Calculated properties

formula & space group & functional & average spin moment per Fe atom as its share of the total spin moment [Bohr magnetons] \\
\hline
FePrSb3 & Pbcm, No. 57 & DFT-r2SCAN & 2.26 \\